DFT results

Within r2SCAN meta-GGA, Ti3Au2In (P4/mmm) is found to have a crystal density of 10.2 g/cc.
Cu2Fe3Ti(PO4)6 (#1) was studied in r2SCAN+U, where its crystal density equals 3.52 g/cc.
Mg4Ta6Mo6Ge2C9 (#12) was studied in r2SCAN-L, where its crystal density equals 9.08 g/cc.
amorphous Si69Mg31 oxynitride with 64% N was studied in r2SCAN+rVV10 (remark: a learned potential made the glass), where its mass per unit volume equals 2.904 g/cc, its Young's modulus E equals 174 GPa, its average cation coordination equals 4.21, its average bond length equals 1.851 Å and its formation energy relative to the pure elements equals -1.75 eV/atom.